DFT results

formula & space group & functional & result \\
\hline
Ca3VCl8 & R-3m & r²SCAN+U+rVV10 & mean-field ordering temperature 0.78 K; Curie-Weiss temperature θ$_{CW}$ -2.3 K; magnon band width 0.27 meV; spin-wave velocity along the fastest direction 0.22 km s⁻¹ \\
Ba$_3$WN$_3$ & P6$_3$/m, No. 176 & r²SCAN+rVV10 & barium electric field gradient (V$_{zz}$) 7.41 ×10²¹ V/m²; asymmetry parameter η of the Ba EFG tensor 0.26; magnitude of the Ba quadrupole coupling constant 42.3 MHz; highest Ba NQR frequency 21.4 MHz; tungsten electric field gradient (V$_{zz}$) 77.7 ×10²¹ V/m²; asymmetry parameter η of the W EFG tensor 0.00 \\
ZrIr6Zn5 & Cmmm & DFT-r2SCAN & mean imaginary part of the interband dielectric function from 800 to 2500 nm 26 \\
Tl3Sc3NpSe8 & R-3m & r²SCAN+rVV10 & shortest Sc–Se bond length 2.72 Å; shortest Np–Se bond length 2.82 Å; shortest Tl–Se bond length 3.27 Å \\